Computed values

Formula; Symmetry; Method; Density [g/cm³]; Average nearest-neighbour interatomic distance [Å]; Cell length a [Å]; Lattice constant b [Å]; c-axis length [Å]; Lattice angle β of the conventional cell [degrees]
CaGaTaO5; C2/c; r2SCAN; 5.939; 1.927; 6.757; 9.068; 7.418; 114.2